First-principles data

Crystal & Symmetry & Case & Method & Result \\
\hline
TlHBr & Immm & - & r2SCAN+rVV10 & mean electron mass 0.49 electron masses \\
monoclinic Ba₆PdAg₅ & C2/m & Pdᵢ⁰ defect, 36-atom supercell & r²SCAN & density of states within about 0.4 eV of the Fermi level 0.702 states/eV per atom \\
monoclinic SrCaCuO₃ & C2/m & - & r²SCAN & rms displacement along one axis at 0 K (Sr) 0.037 Å; rms displacement along one axis at 0 K (Ca) 0.047 Å; rms displacement along one axis at 0 K (Cu) 0.038 Å; rms displacement along one axis at 0 K (O) 0.058 Å \\
Y2ScN3 & P-3m1 & Sc vacancy, in the growth that favours it most & r2SCAN with HSE06 band edges & formation energy with Fermi level in mid gap 6.40 eV \\
MnSnF4 & Cmc21 & (010) surface & r2SCAN+U & surface energy 0.28 J/m² \\
La2PdAgSb4 & P-4m2 & - & r2SCAN+rVV10 & bulk modulus 71 GPa \\
tetragonal Hf₄IrPd & P4/mcc & - & r²SCAN & volume 19.7 Å³ per atom \\
TlAsO4 & Cmcm & - & r2SCAN shifted to the HSE06 gap & calculated onset above band gap 1.04 eV; onset of direct absorption at 10 per μm 4.04 eV; direct absorption at 589 nm 0.00 per μm; efficiency of an ideal solar cell 0.5 μm thick by direct absorption 6.1 % \\